## Ni2PdSi4 (R-3m, No. 166)
r2SCAN with the coupling to phonons results
γ (r2SCAN, with SOC correction if any): 5.69 mJ/(mol K²)

## VMo (Fd-3m, No. 227), spin-orbit: if heavy
r2SCAN with the coupling to phonons results
γ (r2SCAN, with SOC correction if any): 5.22 mJ/(mol K²)

## Nb3Ga2 (P4/mbm)
r2SCAN with the coupling to phonons results
γ (r2SCAN, with SOC correction if any): 5.35 mJ/(mol K²)

## mitrofanovite Pt3Te4 (R-3m, No. 166)
Eliashberg theory (on r2SCAN's linear response, with PBEsol's spin-orbit correction) results
γ (r2SCAN, with SOC correction if any): 7.08 mJ/(mol K²)
anisotropic Eliashberg Tc with the r2SCAN functional (incl. SOC correction, if any): 0.0 K
λep: 0.31
superconducting transition temperature from isotropic Eliashberg theory: 0.0 K
λ × mean-squared phonon energy from r2SCAN (SOC correction included, if any): 51 meV²
logarithmic moment ω_log of the Eliashberg spectral function at the r2SCAN level, after any spin-orbit correction: 10.0 meV